First-principles data

Pt2SnS6 (C2/m), S on Sn's site, in the growth that favours it most
functional: r2SCAN+rVV10 with HSE06 band edges
remark: further charges may be stable
defect formation energy at the valence band maximum (q = +2): 1.32 eV
defect formation energy at the valence band maximum (q = +1): 1.32 eV
defect formation energy at the valence band maximum (q = 0): 1.75 eV

rhombohedral ordered LiTa0.5Nb0.5O3 (R3, No. 146), Ti dopant on a Ta site, in the growth regime where the defect forms most readily
functional: r2SCAN with HSE06 band edges
defect formation energy at the valence band maximum (q = +3): -1.72 eV
defect formation energy at the valence band maximum (q = 0): 1.94 eV
defect formation energy at the valence band maximum (q = -1): 2.96 eV

trigonal SrBi2O6 (P-31m, No. 162), H interstitial defect, chemical potential limit: equilibrium with host decomposition phases
functional: r2SCAN with HSE06 band edges
remark: further charges may be stable
defect formation energy at the valence band maximum (q = +1): -1.96 eV

Mg2ZnO3 (P-3m1), N on O's site, site 2d at 1/3 2/3 0.83, in the growth that favours it most
functional: r2SCAN with HSE06 band edges
defect formation energy at the valence band maximum (q = +3): 2.02 eV
defect formation energy at the valence band maximum (q = 0): 2.98 eV
defect formation energy at the valence band maximum (q = -1): 4.96 eV

orthorhombic MgCd2S3 (Imm2, No. 44), N dopant on a S site, Wyckoff position 2b at (0, 0.5, 0.27), most favourable chemical potential limit for the defect
functional: r2SCAN with HSE06 band edges
remark: further charges may be stable
defect formation energy at the valence band maximum (q = +3): 2.30 eV
defect formation energy at the valence band maximum (q = +2): 2.38 eV
defect formation energy at the valence band maximum (q = +1): 2.87 eV
defect formation energy at the valence band maximum (q = 0): 3.29 eV
defect formation energy at the valence band maximum (q = -1): 4.17 eV

monoclinic ordered Sc0.25Al0.75N (Cm, No. 8), N vacancy, Wyckoff site 2a, (x, y, z) = (0.3, 0, 0.29), atomic chemical potentials minimizing the defect formation energy
functional: r2SCAN with HSE06 band edges
remark: further charges may be stable
defect formation energy at the valence band maximum (q = -3): 17.54 eV

trigonal ordered Mg0.2Zn0.8S (P3m1, No. 156), Zn vacancy, 1b site (1/3, 2/3, 0.7), under the growth conditions most favorable for the defect
functional: r2SCAN with HSE06 band edges
defect formation energy at the valence band maximum (q = +2): 1.29 eV
defect formation energy at the valence band maximum (q = -1): 3.21 eV
defect formation energy at the valence band maximum (q = -2): 4.64 eV

hexagonal Mg2Ti3O8 (P63mc, No. 186), Mn dopant on a Mg site, 2b site (1/3, 2/3, 0.39), under the growth conditions most favorable for the defect
functional: r2SCAN with HSE06 band edges
defect formation energy at the valence band maximum (q = +4): -8.52 eV
defect formation energy at the valence band maximum (q = +3): -7.29 eV
defect formation energy at the valence band maximum (q = +2): -6.09 eV
defect formation energy at the valence band maximum (q = +1): -3.17 eV
defect formation energy at the valence band maximum (q = 0): -0.05 eV

tetragonal ordered Hg0.25Cd0.75Te (P-4m2, No. 115), Hg-on-Cd antisite defect, Wyckoff position 2f (0.5, 0.5, 0.25), growth conditions most favorable for the defect
functional: r2SCAN+rVV10 with HSE06 band edges
defect formation energy at the valence band maximum (q = +2): 1.01 eV
defect formation energy at the valence band maximum (q = 0): 0.02 eV

antifluorite lithium oxide, O interstitial, in the growth regime where the defect forms most readily
functional: r2SCAN with HSE06 band edges
defect formation energy at the valence band maximum (q = +1): 1.61 eV
defect formation energy at the valence band maximum (q = 0): 2.50 eV
defect formation energy at the valence band maximum (q = -1): 5.88 eV
defect formation energy at the valence band maximum (q = -2): 9.69 eV

CaSeO4 (I41/a), S on O's site, in equilibrium with the phases into which the crystal would decompose
functional: r2SCAN with HSE06 band edges
defect formation energy at the valence band maximum (q = +1): 5.41 eV
defect formation energy at the valence band maximum (q = 0): 7.54 eV

Hg4BeSe5 (I-4), Li on Be's site, in the growth that favours it most
functional: r2SCAN+rVV10 with HSE06 band edges
defect formation energy at the valence band maximum (q = +1): 0.90 eV
defect formation energy at the valence band maximum (q = 0): 0.82 eV
defect formation energy at the valence band maximum (q = -1): 0.83 eV

Zn2BeO3 (Imm2), Al on Zn's site, in the growth that favours it most
functional: r2SCAN with HSE06 band edges
remark: further charges may be stable
defect formation energy at the valence band maximum (q = +1): -2.38 eV
defect formation energy at the valence band maximum (q = 0): 1.13 eV

cubic strontium titanate, La dopant on a Ti site, in the growth regime where the defect forms most readily
functional: r2SCAN with HSE06 band edges
remark: The perfect crystal gains by a distortion that a defect or a carrier set off in another calculation, so it is probably unstable at 0 K, and these numbers are for the undistorted form
defect formation energy at the valence band maximum (q = +1): 2.89 eV
defect formation energy at the valence band maximum (q = 0): 4.04 eV
defect formation energy at the valence band maximum (q = -1): 4.74 eV

tetragonal ordered BeTe0.5Se0.5 (I-42d, No. 122), Be vacancy, in the growth regime where the defect forms most readily
functional: r2SCAN with HSE06 band edges
remark: further charges may be stable
defect formation energy at the valence band maximum (q = -1): 2.53 eV
defect formation energy at the valence band maximum (q = -2): 3.97 eV

Sr2YAlTe5 (Cmc21), Pr on Y's site, in the growth that favours it most
functional: r2SCAN+rVV10 with HSE06 band edges
defect formation energy at the valence band maximum (q = 0): 0.28 eV